First-principles data

When MgScIrPt in F-43m is calculated with PET-OMAD-S (machine-learned potential), the lowest optical phonon at the zone centre (negative if imaginary) is 123.4 cm⁻¹. We ran DFT (r2SCAN) on La2YAu2 in P4/mbm and found that its absorption of a small sphere in water (400 to 700 nm) is 34 μm²/μm³ and its absorption of a small sphere in water (700 to 1350 nm) is 4.5 μm²/μm³. We ran r2SCAN+rVV10 on FrRb3H4 in I4/mmm, #139 and found that its mean electron effective mass is 0.50 electron masses. When AuSbSe2 in R-3m, #166 is calculated with N12, the formation energy is -0.04 eV per atom. We ran DFT-PBEsol on zinc blende SiSn (biaxially strained by -0.75% in the (111) plane) and found that its hole mass (harmonic mean over directions) is 0.092 m_e, its energy relative to the unstrained cell is 1.452 meV/atom and its mean in-plane stress, positive in tension is -1.083 GPa. When Ca4Mg3Zn2 in C2/m, #12 is calculated with DFT (r2SCAN), the field gradient Vzz (Zn) is 1.57 ×10²¹ V/m², the field gradient's asymmetry (Zn) is 0.25, the quadrupole coupling size (Zn) is 4.64 MHz and the highest NQR line (Zn) is 1.38 MHz. We ran DFT (r2SCAN) on PbHF3 in P21/m, #11 and found that its field gradient Vzz (Pb) is 8.01 ×10²¹ V/m², its field gradient's asymmetry (Pb) is 0.43, its field gradient Vzz (H) is 1.37 ×10²¹ V/m², its field gradient's asymmetry (H) is 0.01, its quadrupole coupling size (H) is 0.095 MHz and its highest NQR line (H) is 0.071 MHz. We ran r2SCAN+rVV10 with HSE06 band edges on C on Bi's site in Sr4BiI5 in C2/m (remark: further charges may be stable) and found that its unpaired electrons (charge 0) is 1 and its unpaired electrons (charge -1) is 0.00. We ran DFT (r2SCAN) on TiPd5In4 in P4/mmm, #123 (remark: metallic, and in good metals electrons carry most of the heat) and found that its bulk over shear modulus is 3.40, its longitudinal sound speed is 4.36 km/s, its transverse sound speed is 2.00 km/s, its mean sound speed is 2.26 km/s, its Debye temperature is 261 K and its minimum lattice thermal conductivity is 0.70 W/(m K). When Sr2ZnBi2 in Ibam, #72 is calculated with r2SCAN+rVV10, the field gradient Vzz (Sr) is -1.50 ×10²¹ V/m², the field gradient's asymmetry (Sr) is 0.86, the quadrupole coupling size (Sr) is 11.0 MHz, the highest NQR line (Sr) is 1.73 MHz, the field gradient Vzz (Zn) is 1.08 ×10²¹ V/m² and the field gradient's asymmetry (Zn) is 0.16. We ran DFT-PBEsol on cubic perovskite RbCaH3 ((001) plane strained biaxially by +2.4%, remaining dimensions unchanged) and found that its mean electron effective mass is 0.49 electron masses. We ran hybrid DFT (HSE06) on the (001) surface of BeCdGe2P4 in I-4, #82 (outermost layer a half-occupied layer of CdGe, subsurface 2 P, from the bulk band edges) and found that its surface ionization energy is 4.72 eV. We ran DFT (r2SCAN) on Sc2Nb3Ge4 in P21/c and found that its electrons per atom (filled shells, Ge 4p) is 3.0 and its band centre from the Fermi level (filled shells, Ge 4p) is -3.17 eV. We ran DFT (r2SCAN) on PtZr6N4 in Cmcm, #63 and found that its unscreened plasma energy of free electrons is 3.51 eV, its least unscreened plasma energy over polarisations is 2.39 eV, its lowest plasmon is 15.11 eV, its plasmonic quality −ε1/ε2 at 633 nm is 0.34, its sunlight absorbed by an opaque piece is 38 % and its daylight through a 10 nm film is 29 %. When NbNiRuIr in Pmmm, #47 is calculated with DFT (r2SCAN), the electrons per atom (filled shells, Nb 4d) is 4.2, the band centre from the Fermi level (filled shells, Nb 4d) is -3.48 eV, the electrons per atom (filled shells, Ni 3d) is 8.7, the band centre from the Fermi level (filled shells, Ni 3d) is -2.24 eV, the electrons per atom (filled shells, Ru 4d) is 7.3 and the band centre from the Fermi level (filled shells, Ru 4d) is -2.88 eV. When Pt3Hf on amorphous HfSiO4 is calculated with r2SCAN with HSE06 band edges (remark: a learned potential made the glass; doubtful), the hole barrier is 3.82 eV. When CuOF in C2/m, #12 (at the lattice parameters of AgOF) is calculated with BEEF-vdW, the largest spin moment on one atom is 0.507 μB. When Rb2MgNiF6 in P4/mmm, #123 is calculated with r2SCAN+U, the largest spin moment within a sphere is 1.76 μB. We ran r2SCAN+rVV10 on tetragonal MoSi2 (101) deposited on monoclinic HgCdO2 (11-1) (remark: this method failed a lab check: work of separation) and found that its work of separation is 2.81 J/m². When Ag2CuIBr2 in Cmc21, #36 is calculated with hybrid DFT (HSE06), the calculated least direct gap is 2.23 eV, the calculated band gap with spin-orbit coupling is 2.10 eV and the calculated least direct gap with spin-orbit coupling is 2.10 eV. We ran DFT (r2SCAN) on Pd3AgB in Amm2, #38 and found that its colour CIELAB (L*) is 78, its colour CIELAB (a*) is -1, its colour CIELAB (b*) is 6 and its colour CIELAB (C*) is 6. When alpha-SrBr2 (at 300 kelvin) is calculated with r2SCAN+rVV10, the lattice thermal conductivity within one 100 nm grain (a) is 0.59 W/(m K), the lattice thermal conductivity within one 100 nm grain (b) is 0.59 W/(m K) and the lattice thermal conductivity within one 100 nm grain (c) is 0.47 W/(m K). We ran DFT (r2SCAN) on Y3CuSiSe7 in P63 and found that its electron Frohlich coupling is 1.28, its electron polaron binding is 33 meV, its electron polaron mass is 0.87 m_e, its hole Frohlich coupling is 1.52, its hole polaron binding is 39 meV and its hole polaron mass is 1.2 m_e. We ran r2SCAN+rVV10 on Sb2Po2Se in R-3m, #166 and found that its bulk modulus is 35 GPa.